1. Fe7Rh (Im-3m, no. 229): r2SCAN distance between nearest iron atoms 2.51 Å, shortest Fe–Rh distance 2.51 Å
2. La2Sn2Y (P4/mbm, no. 127): r2SCAN distance between nearest tin atoms 3.00 Å, shortest Y–Sn distance 3.24 Å, shortest La–Sn distance 3.31 Å
3. Ba2OS (Pmn2_1, no. 31): r²SCAN+rVV10 shortest Ba–O distance 2.56 Å, shortest Ba–S distance 3.11 Å
4. Sc5RuAu4 (P4/mmm): r2SCAN shortest Sc–Ru distance 2.79 Å, shortest Sc–Au distance 2.91 Å
5. ErO2ScSe (P2_1/m, no. 11): r2SCAN shortest Sc–O distance 2.04 Å, shortest Er–O distance 2.20 Å, shortest Sc–Se distance 2.74 Å
6. AlBaZn (Cmcm, no. 63): r²SCAN+rVV10 shortest Zn–Al distance 2.59 Å, shortest Ba–Zn distance 3.36 Å
7. BaGe3Zn (I4mm, no. 107): r2SCAN shortest Zn–Ge distance 2.59 Å, shortest Ba–Ge distance 3.45 Å
8. Cu4AuAl (C2/m): r2SCAN shortest Cu–Al distance 2.57 Å, distance between nearest copper atoms 2.59 Å, shortest Au–Al distance 2.62 Å
9. AuIr4Sc5 (P4/mmm, no. 123): r2SCAN shortest Sc–Ir distance 2.77 Å, shortest Sc–Au distance 2.95 Å
10. Mo2O12Y5 (C2, no. 5): r²SCAN+U shortest Mo–O distance 1.87 Å, shortest Y–O distance 2.22 Å
11. GaPd9Sb2 (P4/mmm, no. 123): r2SCAN shortest Pd–Ga distance 2.75 Å, distance between nearest palladium atoms 2.75 Å, shortest Pd–Sb distance 2.79 Å
12. Na4CuMo3O12 (P-1): r2SCAN shortest Mo–O distance 1.75 Å, shortest Cu–O distance 1.92 Å, shortest Na–O distance 2.30 Å
13. Ce2K3PrS6 (C2/m, no. 12): r²SCAN+rVV10 shortest Ce–S distance 2.87 Å, shortest Pr–S distance 2.88 Å, shortest K–S distance 3.21 Å
14. PbTe (Pm-3m, no. 221): r²SCAN+rVV10 shortest Pb–Te distance 3.43 Å
15. AlRh3Sc4 (P4/mmm, no. 123): r2SCAN shortest Sc–Rh distance 2.79 Å, shortest Sc–Al distance 2.86 Å
16. PbCd2Ni2O6 (C2/m): r²SCAN+U shortest Ni–O distance 2.06 Å, shortest Pb–O distance 2.14 Å, shortest Cd–O distance 2.27 Å
17. TaNiAu2 (P4mm): r2SCAN shortest Ta–Ni distance 2.62 Å, shortest Ni–Au distance 2.68 Å, distance between nearest gold atoms 2.88 Å
18. AsCaP (C2, no. 5): r2SCAN distance between nearest phosphorus atoms 2.22 Å, shortest As–P distance 2.38 Å, shortest Ca–P distance 2.96 Å, shortest Ca–As distance 3.01 Å
19. Cu4FePd7 (P-3m1, no. 164): r2SCAN distance between nearest copper atoms 2.48 Å, shortest Fe–Pd distance 2.48 Å, shortest Pd–Cu distance 2.55 Å
20. Pt2Zn3Zr2 (C2/m, no. 12): r2SCAN distance between nearest zinc atoms 2.47 Å, shortest Pt–Zn distance 2.59 Å, shortest Zr–Pt distance 2.74 Å
21. AgAtCd2O6 (R3, no. 146): r2SCAN shortest At–O distance 2.06 Å, shortest Cd–O distance 2.22 Å, shortest Ag–O distance 2.28 Å
22. Cr5Ti4V3 (Amm2, no. 38): r2SCAN distance between nearest chromium atoms 2.36 Å, shortest V–Cr distance 2.39 Å, shortest Ti–Cr distance 2.82 Å
23. K3SbTe4 (I-43m, no. 217): r²SCAN+rVV10 shortest Sb–Te distance 2.75 Å, shortest K–Te distance 3.46 Å
24. F6FeTi (P-1, no. 2): r²SCAN+U shortest Ti–F distance 1.87 Å, shortest Fe–F distance 2.02 Å
25. F3OV (Pca2_1, no. 29): r²SCAN+rVV10 shortest V–O distance 1.56 Å, shortest V–F distance 1.73 Å
26. AlIr2SrTa (I-4m2, no. 119): r2SCAN shortest Ir–Al distance 2.57 Å, shortest Ta–Ir distance 2.57 Å, shortest Sr–Ir distance 3.28 Å
27. AgPt3 (Cmmm, no. 65): r2SCAN distance between nearest silver atoms 2.77 Å, distance between nearest platinum atoms 2.77 Å
28. K4ZnF6 (R-3c): r2SCAN shortest Zn–F distance 2.06 Å, shortest K–F distance 2.56 Å
29. CoNi2Sr (R-3m, no. 166): r2SCAN shortest Co–Ni distance 2.36 Å, shortest Sr–Ni distance 2.92 Å
30. CuGaBrCl3 (P1): r²SCAN+rVV10 shortest Ga–Cl distance 2.20 Å, shortest Cu–Cl distance 2.30 Å, shortest Ga–Br distance 2.33 Å
31. CaLa2Y4 (R-3m): r2SCAN distance between nearest yttrium atoms 3.59 Å, shortest La–Y distance 3.62 Å, distance between nearest calcium atoms 3.70 Å
32. AsBiCd2Rb2 (P4mm, no. 99): r²SCAN+rVV10 shortest Cd–As distance 2.85 Å, shortest Cd–Bi distance 3.00 Å, shortest Rb–As distance 3.58 Å, shortest Rb–Bi distance 3.62 Å